Simulation summary

## ordered Mg0.75Zn0.25O in P-43m, (110) face, top layer Mg2O2, then MgZnO2, from the bulk band edges
r²SCAN results
surface ionisation energy: 5.88 eV